Computed values

AlInO<sub>2</sub> (I4mm) | r2SCAN+D4 (remark: doubtful) | hole mass (harmonic mean over directions) 0.801 m_e
CsVN<sub>2</sub> (Fd-3m) | DFT-r2SCAN | lowest optical phonon at the zone centre (negative if imaginary) 91.30 cm⁻¹
YCO (C2/m) | optPBE-vdW | volume 14.4 Å³/atom
AgAuF4 (I4/mcm), S on F's site | DFT-HSE06 | transition level above valence band (+1/0) 0.44 eV | transition level below conduction band (+1/0) 2.22 eV | transition level above valence band (0/-1) 2.07 eV | transition level below conduction band (0/-1) 0.60 eV